Calculated properties

With r2SCAN+rVV10, we obtain for Pb4Zn4S7Se [P3m1, no. 156] a lattice constant a of 3.914 Å, a lattice constant c of 31.42 Å, a density of 5.552 g/cm³ and a mean distance to the nearest neighbour of 2.500 Å. With DFT-r2SCAN, we obtain for Ho2Mn12P7 [P-6, no. 174] a shear modulus of 78.6 GPa, a Young's modulus of 182 GPa, a Poisson ratio of 0.16, a density of 6.81 g/cm³, a hydrostatic bulk modulus of 88.6 GPa and a universal anisotropy index of 0.06. Calculations on substitutional Ge on the Si site (3-fold site) in Sc3Cu4Si4 [C2/m, no. 12] (site fraction 1/12) with DFT-r2SCAN yield a density of states within about 0.4 eV of the Fermi level of 0.236 states/eV per atom. With DFT-r2SCAN, we obtain for LiY3C [Pm-3m, no. 221] a shear modulus of 36 GPa and a Young's modulus of 91 GPa.